{"formula": "BaAgSn3", "sg": "No. 107", "xc": "r2SCAN", "formation enthalpy [eV/atom]": -0.44}
{"formula": "polar orthorhombic HfO2", "sg": "No. 29", "experiment": "HfO2 (phase not stated): band gap = 5.8 eV (approximate value)", "xc": "HSE06@PBE", "calculated band gap E_g [eV]": 6.30}
{"formula": "kyawthuite (BiSbO4)", "xc": "r2SCAN", "crystal density [g cm⁻³]": 8.31, "decomposition energy (negative if stable) [meV/atom]": -73, "cohesive energy per atom [eV/atom]": 4.21}
{"formula": "CuAl2", "sg": "P-3m1", "case": "on the lattice of NiAl2", "xc": "PBEsol", "average nearest-neighbor distance [Å]": 2.498, "⟨d_NN⟩ (Cu site, 6-fold coordination) [Å]": 2.498}
{"formula": "Heusler NbNi2Al", "xc": "PBEsol", "volume [A^3/atom]": 13.0}
{"formula": "PbTe", "sg": "No. 221", "experiment": "PbTe (Fm-3m): density = 8.16 g/cm³ (300 K), cohesive energy = 465 kJ/mol, or 2.41 eV per atom (heats of formation)", "xc": "r2SCAN+rVV10", "crystal density [g cm⁻³]": 8.95, "decomposition energy (negative if stable) [meV/atom]": 253, "cohesive energy per atom [eV/atom]": 3.04, "N(E_F) [per eV per atom]": 0.58}
{"formula": "PtNiSi2(100) surface", "sg": "No. 31", "case": "3.5 Å thin film", "xc": "LDA", "WF [eV]": 4.89}
{"formula": "Zr2Cu8Be9", "sg": "No. 166", "xc": "r2SCAN", "net spin moment [μ_B/atom]": 0.00}